Computed values

Calculations on tetragonal MnLa3ON4 (I4/mcm) with PBE yield a unit cell volume (36 atoms) of 526.3 Å³.

With MACE-MPA-0+D3(BJ) (machine-learned potential), we obtain for Mg2SiO4 (Fd-3m) a unit cell volume of 533.6 Å³ and a number of formula units Z of 8.

Calculations on tetragonal GaInSb2 (P4/nmm) with PET-OMAD-S (machine-learned potential) yield a unit cell volume of 201.1 Å³, a number of formula units Z of 2 and a volume per atom of 25.14 Å³.

With r²SCAN+rVV10, we obtain for rhombohedral SnP (R3m) a unit cell volume (hexagonal axes) of 319.8 Å³ and a number of formula units Z of 6.